First-principles data

[r²SCAN] L21 ScNi2Sn: energy above the convex hull = 4 meV per atom, cohesive energy = 4.68 eV per atom, DOS at EF = 0.57 per eV per atom, unenhanced Sommerfeld coefficient γ = 5.36 mJ/(mol K²), density = 7.80 g/cm3, formation energy with SOC = -0.532 eV per atom
[r²SCAN] Ba3Pd3Zn (No. 63): energy above the convex hull = 30 meV per atom, cohesive energy = 3.38 eV per atom, DOS at EF = 0.54 per eV per atom, unenhanced Sommerfeld coefficient γ = 8.96 mJ/(mol K²), density = 6.78 g/cm3
[r²SCAN] YFeBN (P4/nmm): energy above the convex hull = 41 meV per atom, cohesive energy = 6.03 eV per atom, DOS at EF = 0.40 per eV per atom, unenhanced Sommerfeld coefficient γ = 3.80 mJ/(mol K²), density = 6.09 g/cm3
[r²SCAN] Ti3Mn2Ru (No. 123): energy above the convex hull = 0.0 meV per atom, cohesive energy = 4.84 eV per atom, DOS at EF = 0.62 per eV per atom, unenhanced Sommerfeld coefficient γ = 8.70 mJ/(mol K²), density = 6.99 g/cm3
[r²SCAN] HfV2Ga4 (I4/mmm): energy above the convex hull = 0.0 meV per atom, cohesive energy = 4.31 eV per atom, DOS at EF = 0.17 per eV per atom, unenhanced Sommerfeld coefficient γ = 2.80 mJ/(mol K²), density = 8.65 g/cm3, formation energy with SOC = -0.441 eV per atom
[r²SCAN] NbFe8Al3 (No. 156): energy above the convex hull = 125 meV per atom, cohesive energy = 4.62 eV per atom, DOS at EF = 0.56 per eV per atom, unenhanced Sommerfeld coefficient γ = 16.0 mJ/(mol K²), density = 6.65 g/cm3
[r²SCAN] Yb2Pd3Ge5 (No. 72): energy above the convex hull = 4 meV per atom, cohesive energy = 4.24 eV per atom, DOS at EF = 0.48 per eV per atom, unenhanced Sommerfeld coefficient γ = 11.3 mJ/(mol K²), density = 9.22 g/cm3, formation energy with SOC = -0.662 eV per atom [measured: density = 9.23 g/cm³ (U2Co3Si5 type, 298 K, X-ray density, powder XRD Rietveld)]
[r²SCAN] TiTa3Ge2C2 (P3m1): energy above the convex hull = 10 meV per atom, cohesive energy = 7.07 eV per atom, DOS at EF = 0.45 per eV per atom, unenhanced Sommerfeld coefficient γ = 8.40 mJ/(mol K²), density = 11.32 g/cm3, formation energy with SOC = -0.623 eV per atom
[r²SCAN] CuTaS2 (No. 194): energy above the convex hull = 95 meV per atom, cohesive energy = 5.30 eV per atom, DOS at EF = 0.03 per eV per atom, unenhanced Sommerfeld coefficient γ = 0.32 mJ/(mol K²), density = 7.23 g/cm3, formation energy with SOC = -0.858 eV per atom
[r²SCAN] Ti6PdSe2 (No. 189): energy above the convex hull = 76 meV per atom, cohesive energy = 4.83 eV per atom, DOS at EF = 0.48 per eV per atom, unenhanced Sommerfeld coefficient γ = 10.08 mJ/(mol K²), density = 6.27 g/cm3
[r²SCAN] PrIrGe (No. 62) (remark: 4f levels left out): energy above the convex hull = 25 meV per atom, DOS at EF = 0.37 per eV per atom, unenhanced Sommerfeld coefficient γ = 2.64 mJ/(mol K²), density = 11.14 g/cm3, formation energy with SOC = -0.865 eV per atom
[r²SCAN+rVV10] Sr3Ni2Cu2Sb4 (No. 164): energy above the convex hull = 86 meV per atom, cohesive energy = 3.82 eV per atom, DOS at EF = 0.49 per eV per atom, unenhanced Sommerfeld coefficient γ = 12.6 mJ/(mol K²), density = 6.11 g/cm3, formation energy with SOC = -0.631 eV per atom
[r²SCAN] MnCrNbTe4 (No. 8): energy above the convex hull = 92 meV per atom, cohesive energy = 3.63 eV per atom, DOS at EF = 0.24 per eV per atom, unenhanced Sommerfeld coefficient γ = 4.06 mJ/(mol K²), density = 6.62 g/cm3, formation energy with SOC = -0.443 eV per atom
[r²SCAN] Ti4FeCo (P4/mmm): energy above the convex hull = 46 meV per atom, cohesive energy = 4.86 eV per atom, DOS at EF = 0.94 per eV per atom, unenhanced Sommerfeld coefficient γ = 13.38 mJ/(mol K²), density = 5.88 g/cm3
[r²SCAN] CsPtNpO6 (No. 74): energy above the convex hull = 57 meV per atom, cohesive energy = 5.00 eV per atom, DOS at EF = 0.63 per eV per atom, unenhanced Sommerfeld coefficient γ = 13.32 mJ/(mol K²), density = 7.43 g/cm3, formation energy with SOC = -1.968 eV per atom
[r²SCAN] Ca3Au (No. 62): energy above the convex hull = 1 meV per atom, cohesive energy = 2.92 eV per atom, DOS at EF = 0.87 per eV per atom, unenhanced Sommerfeld coefficient γ = 8.24 mJ/(mol K²), density = 4.00 g/cm3, formation energy with SOC = -0.512 eV per atom
[r²SCAN+rVV10] FrAgCl3 (No. 221): energy above the convex hull = 0.0 meV per atom, DOS at EF = 0.26 per eV per atom, unenhanced Sommerfeld coefficient γ = 3.00 mJ/(mol K²), density = 5.37 g/cm3, formation energy with SOC = -1.381 eV per atom
[r²SCAN] Fe3Ni2Rh (No. 65): energy above the convex hull = 74 meV per atom, cohesive energy = 4.88 eV per atom, DOS at EF = 0.85 per eV per atom, unenhanced Sommerfeld coefficient γ = 12.00 mJ/(mol K²), density = 9.00 g/cm3
[r²SCAN+rVV10] Ba3SnAs3 (No. 62): energy above the convex hull = 24 meV per atom, cohesive energy = 3.92 eV per atom, DOS at EF = 0.07 per eV per atom, unenhanced Sommerfeld coefficient γ = 1.12 mJ/(mol K²), density = 5.34 g/cm3, formation energy with SOC = -1.155 eV per atom
[r²SCAN] ScHf5Si4 (P4/m): energy above the convex hull = 26 meV per atom, cohesive energy = 6.26 eV per atom, DOS at EF = 0.62 per eV per atom, unenhanced Sommerfeld coefficient γ = 14.5 mJ/(mol K²), density = 9.64 g/cm3, formation energy with SOC = -0.816 eV per atom
[r²SCAN] ordered Ba0.25Sr0.25Ca0.5In (No. 166): energy above the convex hull = 52 meV per atom, cohesive energy = 2.73 eV per atom, DOS at EF = 0.47 per eV per atom, unenhanced Sommerfeld coefficient γ = 2.22 mJ/(mol K²), density = 4.93 g/cm3
[r²SCAN+rVV10] EuYb2SbBr3 (P4/mmm): energy above the convex hull = 57 meV per atom, cohesive energy = 3.86 eV per atom, DOS at EF = 0.09 per eV per atom, unenhanced Sommerfeld coefficient γ = 1.54 mJ/(mol K²), density = 6.34 g/cm3, formation energy with SOC = -1.818 eV per atom
[r²SCAN] IrCu5 (No. 12): energy above the convex hull = 51 meV per atom, cohesive energy = 4.38 eV per atom, DOS at EF = 0.53 per eV per atom, unenhanced Sommerfeld coefficient γ = 7.56 mJ/(mol K²), density = 11.71 g/cm3, formation energy with SOC = 0.045 eV per atom
[r²SCAN] Au6Zn3Ga (No. 11): energy above the convex hull = 43 meV per atom, cohesive energy = 2.93 eV per atom, DOS at EF = 0.26 per eV per atom, unenhanced Sommerfeld coefficient γ = 6.1 mJ/(mol K²), density = 14.42 g/cm3, formation energy with SOC = -0.159 eV per atom